Calculated properties

With r2SCAN+rVV10, we obtain for Cs2Ag2ThSe4 in C2/m, No. 12 a one-dimensional r.m.s. amplitude of vibration of cesium atoms at 0 K of 0.047 angstrom, a one-dimensional r.m.s. amplitude of vibration of silver atoms at 0 K of 0.050 angstrom, a one-dimensional r.m.s. amplitude of vibration of thorium atoms at 0 K of 0.032 angstrom and a one-dimensional r.m.s. amplitude of vibration of selenium atoms at 0 K of 0.045 angstrom.
With r2SCAN+rVV10, we obtain for NaPb2PuCl8 in P2/m, No. 10 a ΔE_hull of 68 meV per atom, a cohesive energy per atom of 3.65 eV/atom, a calculated density of 4.47 g/cc and a heat of formation with spin-orbit effects included of -1.798 eV/atom.
Calculations on a self-trapped hole in Zr2SeS3 in C2/m, No. 12 with r2SCAN+rVV10 (remark: no self-trapped carrier was found) yield a polaron stabilization energy of 0.00 eV.
With HSE06, we obtain for interstitial H in Li8PbO6 in R-3, No. 148 (remark: further charges may be stable) a (1-/1+) thermodynamic transition level above the valence band edge of 3.43 eV and a (1-/1+) thermodynamic transition level below the conduction band edge of 0.65 eV.
With r2SCAN, we obtain for Ti2Cr4Ga3C3 in C2/c, No. 15 an electron occupation of the 4p subshell per gallium atom of 2.3, a centre of gravity of the occupied Ga 4p states with respect to the Fermi energy of -3.57 eV, an electron occupation of the 2p subshell per carbon atom of 3.3 and a centre of gravity of the occupied C 2p states with respect to the Fermi energy of -4.58 eV.
Calculations on electrons in ThReB4 in Cmmm, No. 65 with r2SCAN + SOC (remark: The undoped crystal's own electrons and holes change the coefficient by 10 μV/K or more up to 10²¹ per cm³ at 300 K, up to 10²¹ at 600 K and up to 10²¹ at 900 K, and the second set's often at heavier doping and lower temperature too. Those values hang on the overlap, and on giving electrons and holes the same relaxation time. r2SCAN can close a real gap. HSE06 gives these bands no gap) yield a S (300 K, doping 1e+18 cm⁻³) of -7 μV/K, a S (300 K, doping 1e+19 cm⁻³) of -7 μV/K, a S (300 K, doping 1e+20 cm⁻³) of -7 μV/K and a S (300 K, doping 1e+21 cm⁻³) of -4 μV/K.
With r2SCAN+rVV10, we obtain for Cs2CaTe2 in Ibam, No. 72 an effective hole mass parallel to b of 0.96 m₀, a mh* along c of 1.1 m₀ and an a-axis hole effective mass of 3.9 m₀.
With HSE06 + SOC, we obtain for the interface of In0.125Ga0.875As0.6875P0.3125 with germanium (substrate: Ge(110)) (remark: this method failed a lab check: barrier for electrons) a band offset CBM(Ge) − CBM(In0.125Ga0.875As0.6875P0.3125) of -0.039 eV.
Calculations on Ta4TiVN6 in P-6, No. 174 with r2SCAN yield a calculated band-gap energy of 0.00 eV.
Calculations on HfZrTi2N4 in P2/m with r2SCAN yield an energy width ΔE of the hyperbolic window of 0.00 eV and a mean imaginary dielectric constant ε₂ due to interband transitions at wavelengths of 800 to 2500 nm of 15.
Calculations on ilmenite-type NaMgCl3 with r2SCAN yield an ε∞ of 2.58, an ionic part of the relative permittivity of 3.35, a real part of the refractive index of 1.61, a refractive index anisotropy (Δn) of 0.015, a reflectivity below the band gap of 0.054 and an electronic polarizability of 9.39 Å³ per formula unit. As measured, NaMgCl3 (phase not stated) has a refractive index of 1.604 (at 589 nm, middle principal value).
Calculations on a H–B defect pair (H_i–B_Si) in Si-I with HSE06 yield an association energy ((B_Si-H_i)^0 formed from B_Si^1- + H_i^1+, positive if bound) of 0.87 eV.
Calculations on PdB3 in P63/mmc, No. 194 with r2SCAN yield a calculated density of 6.85 g/cc, an E_compound − E_competing phases of 324 meV per atom, a cohesive energy per atom of 5.45 eV/atom and a density of states at the Fermi level of 0.23 per eV per atom.
With r2SCAN+rVV10 with HSE06 band edges, we obtain for platinum(100) [Fm-3m] deposited on hafnium oxide (111) [P21/c], coincidence cell 2 (remark: this method failed a lab check: a barrier's change between two metals on one substrate) an n-SBH of 2.57 eV and a p-SBH of 3.09 eV. In the lab, Pt on HfO2 shows a Schottky barrier for electrons of 3.3 eV (film, from band gap minus valence band offset, XPS) and a Schottky barrier for holes of 2.8 eV (film, valence band top relative to Pt Fermi level, XPS).
Calculations on YCo2SiB in I4mm, No. 107 with r2SCAN yield an energy width ΔE of the hyperbolic window of 0.00 eV and a mean imaginary dielectric constant ε₂ due to interband transitions at wavelengths of 800 to 2500 nm of 22.
Calculations on Y6GeTe2Se3 in C2/m, No. 12 with r2SCAN+rVV10 yield an electric field gradient Vzz at Ge of -0.77 ×10²¹ V/m², an asymmetry parameter η of the Ge EFG tensor of 0.03, an absolute value of the nuclear quadrupole coupling constant of germanium of 3.67 MHz, a position of the highest-frequency peak in the germanium NQR spectrum of 0.612 MHz, an electric field gradient Vzz at Te of 1.95 ×10²¹ V/m² and an asymmetry parameter η of the Te EFG tensor of 0.11.
With r2SCAN+rVV10, we obtain for chalcopyrite InAlAs2 in I-42d, No. 122 (temp. 600 K) a median mean free path Λ of thermal energy carriers of 170 nm, a v_median of heat-carrying phonons of 2.4 km/s and a τ_median of heat-conducting phonons of 60 ps.
With r2SCAN+rVV10, we obtain for La2YMgN in P4/mmm, No. 123 a calculated band-gap energy of 0.00 eV.
With r2SCAN with HSE06 band edges, we obtain for a vacancy on the Zn sublattice in HgZnS2 in P-4m2, No. 115 (remark: further charges may be stable) a (2+/4+) thermodynamic transition level above the valence band edge of 0.22 eV, a (2+/4+) thermodynamic transition level below the conduction band edge of 1.31 eV, a (2-/2+) thermodynamic transition level above the valence band edge of 0.58 eV and a (2-/2+) thermodynamic transition level below the conduction band edge of 0.95 eV.
Calculations on YBiCu2O2Se2 in P4mm, No. 99 with r2SCAN yield a calculated V(∂Eg^dir/∂V) of -5.99 eV and an incompressibility K of 86.3 GPa.
Calculations on Zn3GaAl in P63mc, No. 186 with r2SCAN yield a ΔHf of 0.06 eV/atom.
Calculations on VMnIn2 in F-43m with HSE06 yield a lowest zone-centre optic mode frequency (negative when imaginary) of 91.62 cm⁻¹.
With r2SCAN, we obtain for MgGaF5 in C2221, No. 20 a stiffness matrix element C11 of 126 GPa, a stiffness matrix element C12 of 52.6 GPa, a stiffness matrix element C13 of 66.0 GPa, a stiffness matrix element C22 of 155 GPa, a stiffness matrix element C23 of 70.3 GPa and a stiffness matrix element C33 of 150 GPa.
With r2SCAN, we obtain for Ti2Rh5Pt in Pbam an electric field gradient Vzz at Ti of 0.08 ×10²¹ V/m², an asymmetry parameter η of the Ti EFG tensor of 0.66, an absolute value of the nuclear quadrupole coupling constant of titanium of 0.451 MHz and a position of the highest-frequency peak in the titanium NQR spectrum of 0.092 MHz.